Computed values

Formula, Symmetry, Theory, Remark, Result, observed
Na2In2SiS6, No. 9, r2SCAN meta-GGA, -, optical permittivity ε_opt 4.16; ionic part of the relative permittivity 3.48; refractive index 2.04; birefringence Δn 0.178; reflectivity below the band gap 0.117; electronic contribution to the polarizability 34.0 Å³ per formula unit, -
vacancy-ordered double perovskite Cs2PtI6, -, r2SCAN and r2SCAN+rVV10, -, optical permittivity ε_opt 5.22; ionic part of the relative permittivity 2.18; refractive index 2.28; birefringence Δn 0.000; reflectivity below the band gap 0.153; electronic contribution to the polarizability 50.7 Å³ per formula unit, -
Zr2MoO6, No. 2, HSE06 hybrid DFT, -, optical permittivity ε_opt 5.64; refractive index 2.38; birefringence Δn 0.355; reflectivity below the band gap 0.166; electronic contribution to the polarizability 14.8 Å³ per formula unit, -
BaEu6H2Si3B6O26, No. 183, r2SCAN and HSE06, has imaginary modes, optical permittivity ε_opt 3.30; refractive index 1.82; birefringence Δn 0.046; reflectivity below the band gap 0.084; electronic contribution to the polarizability 49.6 Å³ per formula unit; highest longitudinal-optic (LO) polar mode frequency 3654 cm⁻¹, -
BiCoIrO6, No. 102, HSE06 hybrid DFT, -, optical permittivity ε_opt 10.1; refractive index 3.18; birefringence Δn 0.571; reflectivity below the band gap 0.271; electronic contribution to the polarizability 19.0 Å³ per formula unit, -
Rb2PdF6, Fm-3m, HSE06 hybrid DFT, -, optical permittivity ε_opt 2.22; refractive index 1.49; birefringence Δn 0.000; reflectivity below the band gap 0.039; electronic contribution to the polarizability 10.8 Å³ per formula unit, -
Ba2YGaS5, No. 36, r2SCAN and r2SCAN+rVV10, -, optical permittivity ε_opt 5.12; ionic part of the relative permittivity 6.72; refractive index 2.26; birefringence Δn 0.102; reflectivity below the band gap 0.150; electronic contribution to the polarizability 32.3 Å³ per formula unit, -
Mg3ZnO4, Pmmm, HSE06 hybrid DFT, -, optical permittivity ε_opt 3.29; refractive index 1.81; birefringence Δn 0.017; reflectivity below the band gap 0.084; electronic contribution to the polarizability 7.78 Å³ per formula unit, -
LaBiO3, R-3, r2SCAN meta-GGA, -, optical permittivity ε_opt 4.87; ionic part of the relative permittivity 21.2; refractive index 2.21; birefringence Δn 0.082; reflectivity below the band gap 0.142; electronic contribution to the polarizability 11.6 Å³ per formula unit, -
K2NiF4-type Sr2SnO4, No. 139, r2SCAN meta-GGA, -, optical permittivity ε_opt 3.63; ionic part of the relative permittivity 19.0; refractive index 1.91; birefringence Δn 0.022; reflectivity below the band gap 0.097; electronic contribution to the polarizability 11.6 Å³ per formula unit, -
Ag5BiF8, No. 119, HSE06 hybrid DFT, -, optical permittivity ε_opt 3.31; refractive index 1.82; birefringence Δn 0.054; reflectivity below the band gap 0.085; electronic contribution to the polarizability 21.6 Å³ per formula unit, -
Cs2NaVO4, No. 11, r2SCAN meta-GGA, -, optical permittivity ε_opt 2.93; ionic part of the relative permittivity 5.11; refractive index 1.71; birefringence Δn 0.023; reflectivity below the band gap 0.069; electronic contribution to the polarizability 14.5 Å³ per formula unit, -
MnSb2S4, No. 166, "PBEsol+U, on the structure from r2SCAN+rVV10", -, optical permittivity ε_opt 13.29, -
KNaC2, No. 62, HSE06 hybrid DFT, -, optical permittivity ε_opt 2.65; refractive index 1.63; birefringence Δn 0.145; reflectivity below the band gap 0.057; electronic contribution to the polarizability 6.48 Å³ per formula unit, -
scheelite ScVO4, -, r2SCAN meta-GGA, -, optical permittivity ε_opt 5.53; ionic part of the relative permittivity 16.2; refractive index 2.35; birefringence Δn 0.166; reflectivity below the band gap 0.163; electronic contribution to the polarizability 8.98 Å³ per formula unit, -
MgGeN2, No. 122, HSE06 hybrid DFT, -, optical permittivity ε_opt 4.55; refractive index 2.13; birefringence Δn 0.071; reflectivity below the band gap 0.131; electronic contribution to the polarizability 6.07 Å³ per formula unit, -
ilmenite-type TlSbO3, R-3, r2SCAN and r2SCAN+rVV10, -, optical permittivity ε_opt 4.24; ionic part of the relative permittivity 6.33; refractive index 2.06; birefringence Δn 0.055; reflectivity below the band gap 0.120; electronic contribution to the polarizability 10.7 Å³ per formula unit, -
KCeGeSe4, P21, HSE06 hybrid DFT, -, optical permittivity ε_opt 5.26; refractive index 2.29; birefringence Δn 0.323; reflectivity below the band gap 0.154; electronic contribution to the polarizability 28.6 Å³ per formula unit, -
Mn2Ga2S5, No. 164, r2SCAN+rVV10 and PBEsol+U, -, optical permittivity ε_opt 6.78; ionic part of the relative permittivity 5.14; refractive index 2.60; birefringence Δn 0.087; reflectivity below the band gap 0.198; electronic contribution to the polarizability 27.9 Å³ per formula unit, -
Ni2Ge3O8, C2/m, r2SCAN+U and HSE06, -, optical permittivity ε_opt 3.77; ionic part of the relative permittivity 5.94; refractive index 1.94; birefringence Δn 0.080; reflectivity below the band gap 0.103; electronic contribution to the polarizability 15.2 Å³ per formula unit, -
BP, R-3m, r2SCAN meta-GGA, -, optical permittivity ε_opt 9.30; ionic part of the relative permittivity 0.23; refractive index 3.05; birefringence Δn 0.103; reflectivity below the band gap 0.256; electronic contribution to the polarizability 4.11 Å³ per formula unit, "BP (F-43m): electronic permittivity 7.8 (300 K), refractive index 3.32 (at 488 nm, 298 K, Brewster angle)"
CaMg2P2, No. 164, HSE06 hybrid DFT, -, optical permittivity ε_opt 6.91; refractive index 2.63; birefringence Δn 0.052; reflectivity below the band gap 0.201; electronic contribution to the polarizability 17.1 Å³ per formula unit, -
β-CsBiS2, -, r2SCAN and r2SCAN+rVV10, -, optical permittivity ε_opt 5.37; ionic part of the relative permittivity 10.4; refractive index 2.32; birefringence Δn 0.400; reflectivity below the band gap 0.158; electronic contribution to the polarizability 18.8 Å³ per formula unit, -
Na4SnO4, P-1, r2SCAN meta-GGA, -, optical permittivity ε_opt 2.79; ionic part of the relative permittivity 3.79; refractive index 1.67; birefringence Δn 0.029; reflectivity below the band gap 0.063; electronic contribution to the polarizability 11.9 Å³ per formula unit, -